| crystal | space group | functional | remark | result |
|---|---|---|---|---|
| Cu8MgSc3 | P3m1, no. 156 | DFT (r2SCAN) | - | plasma energy 3.31 eV; root-mean-square Fermi velocity 3.33 ×10⁵ m/s; resistivity–mean free path product (ρλ) 15.7 ×10⁻¹⁶ Ω m²; lowest free-carrier plasma energy 2.91 eV; max. plasma freq. 3.50 eV; ρλ along the most favorable axis 14.5 ×10⁻¹⁶ Ω m² |
| TiGeMoO6 | P-31c | r²SCAN+U | without LO-TO splitting | highest phonon wavenumber at q = 0 (without LO–TO splitting) 761 cm⁻¹ |
| CrGa2Rh3 | Cmmm, no. 65 | r²SCAN+SOC | - | magnetic anisotropy energy density 0.36 MJ/m³; magnetic anisotropy ΔE 0.19 meV per magnetic atom |
| Na2S4SiZn | I-4, no. 82 | DFT (PBEsol) | - | average volume per atom 21.7 Å3/atom |